Computed values

Calculations on (NH4)2PdCl6 (space group #225) with r²SCAN+rVV10 yield a ΔE_hull of 5 meV per atom, a cohesive energy of the solid of 3.11 eV/atom and a calculated density of 2.59 g/cm^3. In the lab, it shows a density of 2.42 g/cm³ (288 to 298 K).